{"compound": "ZrTa2SiC2", "space_group": "P6_3mc", "system": "cell parameters taken from ZrTa2AlC2", "method": "LDA", "D(E) averaged from about 0.4 eV below to about 0.4 eV above E_F [states/eV per atom]": 0.383}
{"compound": "WTi2VO8", "space_group": "P2/m", "method": "r²SCAN", "D(E) averaged from about 0.4 eV below to about 0.4 eV above E_F [states/eV per atom]": 0.324, "spin polarization near the Fermi level [%]": 31.24, "maximum local spin moment [Bohr magnetons]": 1.716}
{"compound": "OsBi6O12", "space_group": "R-3", "method": "WC", "D(E) averaged from about 0.4 eV below to about 0.4 eV above E_F [states/eV per atom]": 0.316}
{"compound": "AgHfZrPd", "space_group": "P4mm", "method": "HSE06", "D(E) averaged from about 0.4 eV below to about 0.4 eV above E_F [states/eV per atom]": 0.392}
{"compound": "LaCeCu2Si2", "space_group": "P-6m2", "system": "superlattice with a 2 + 2 repeat", "method": "r²SCAN", "D(E) averaged from about 0.4 eV below to about 0.4 eV above E_F [states/eV per atom]": 1.482, "spin polarization near the Fermi level [%]": 56.82, "maximum local spin moment [Bohr magnetons]": 0.513}
{"compound": "TiMnAl2", "space_group": "P4/mmm", "method": "PBEsol", "D(E) averaged from about 0.4 eV below to about 0.4 eV above E_F [states/eV per atom]": 0.747, "spin polarization near the Fermi level [%]": -19.65, "maximum local spin moment [Bohr magnetons]": 2.284}
{"compound": "B20 nickel monosilicide", "space_group": "P2_13", "method": "LDA", "D(E) averaged from about 0.4 eV below to about 0.4 eV above E_F [states/eV per atom]": 0.344}
{"compound": "Ir2ZnAl", "space_group": "P4_2/mmc", "method": "WC", "remark": "doubtful", "D(E) averaged from about 0.4 eV below to about 0.4 eV above E_F [states/eV per atom]": 0.297}
{"compound": "HfTiPd2Ni2Al2", "space_group": "Pmn2_1", "system": "(001)-plane biaxial strain: +2%", "method": "vdW-DF2", "D(E) averaged from about 0.4 eV below to about 0.4 eV above E_F [states/eV per atom]": 0.708}
{"compound": "In3Al5P6Sb2", "space_group": "Cm", "system": "neutral antimony-on-indium antisite (site 3 of 3), calculated in a cell of 48 atoms", "method": "WC", "D(E) averaged from about 0.4 eV below to about 0.4 eV above E_F [states/eV per atom]": 0.097}
{"compound": "CsCl-type PdCu", "system": "molybdenum replacing palladium, 1 in every 16 substituted", "method": "r²SCAN", "D(E) averaged from about 0.4 eV below to about 0.4 eV above E_F [states/eV per atom]": 0.602, "spin polarization near the Fermi level [%]": 12.42}
{"compound": "TaW3S7Se", "space_group": "P3m1", "method": "LDA", "D(E) averaged from about 0.4 eV below to about 0.4 eV above E_F [states/eV per atom]": 0.193}
{"compound": "Ge6Si5C3", "space_group": "Cm", "method": "r²SCAN", "D(E) averaged from about 0.4 eV below to about 0.4 eV above E_F [states/eV per atom]": 0.051}
{"compound": "Ca2Pt3NiSi4", "space_group": "P-4m2", "system": "neutral silicon vacancy (site 2 of 3), calculated in a cell of 30 atoms", "method": "MS0", "D(E) averaged from about 0.4 eV below to about 0.4 eV above E_F [states/eV per atom]": 0.508}
{"compound": "B2 RuZr", "space_group": "Pm-3m", "method": "PBEsol", "D(E) averaged from about 0.4 eV below to about 0.4 eV above E_F [states/eV per atom]": 0.377, "largest normal-mode wavenumber at the simulation cell's Brillouin-zone center [cm^-1]": 228.2}
{"compound": "MgCo2AsP", "space_group": "Cm", "method": "LDA", "D(E) averaged from about 0.4 eV below to about 0.4 eV above E_F [states/eV per atom]": 0.554}
{"compound": "Sc8AsPBi6", "space_group": "Immm", "system": "(100)-plane biaxial strain: -0.5%", "method": "LDA", "D(E) averaged from about 0.4 eV below to about 0.4 eV above E_F [states/eV per atom]": 0.277}
{"compound": "Al2B6P2Sb5As", "space_group": "Cm", "method": "HSE06", "D(E) averaged from about 0.4 eV below to about 0.4 eV above E_F [states/eV per atom]": 0.054}
{"compound": "L12 CrPt3", "space_group": "Pm-3m", "method": "LDA (VWN)", "D(E) averaged from about 0.4 eV below to about 0.4 eV above E_F [states/eV per atom]": 1.118, "spin polarization near the Fermi level [%]": 61.81, "maximum local spin moment [Bohr magnetons]": 2.597, "observed": "ordered moment 2.22 μB (for Cr, 300 K, ordered alloy)"}
{"compound": "Au8CuSn2", "space_group": "Immm", "system": "neutral interstitial carbon, calculated in a cell of 33 atoms", "method": "r2SCAN+D3(BJ)-ATM", "D(E) averaged from about 0.4 eV below to about 0.4 eV above E_F [states/eV per atom]": 0.289}
{"compound": "NbMnSe5", "space_group": "P2_1/m", "method": "HSE06", "remark": "not the ground state", "D(E) averaged from about 0.4 eV below to about 0.4 eV above E_F [states/eV per atom]": 0.204, "spin polarization near the Fermi level [%]": 62.42, "maximum local spin moment [Bohr magnetons]": 4.012}
{"compound": "La2Co2NiPt", "space_group": "Imm2", "method": "r²SCAN", "D(E) averaged from about 0.4 eV below to about 0.4 eV above E_F [states/eV per atom]": 0.739, "spin polarization near the Fermi level [%]": -26.49, "maximum local spin moment [Bohr magnetons]": 1.643, "ΔE relative to the Pmma ordered structure (0% unlike pairs) [meV/atom]": -51.96}
{"compound": "Ba2Pt3AgSn4", "space_group": "P-4m2", "system": "neutral tin-on-platinum antisite (5-fold site), calculated in a cell of 30 atoms", "method": "mBEEF", "D(E) averaged from about 0.4 eV below to about 0.4 eV above E_F [states/eV per atom]": 0.473}
{"compound": "Nb5Te4", "space_group": "I4/m", "system": "nickel replacing niobium (7-fold site), 1 in every 15 substituted", "method": "PBEsol", "D(E) averaged from about 0.4 eV below to about 0.4 eV above E_F [states/eV per atom]": 0.562}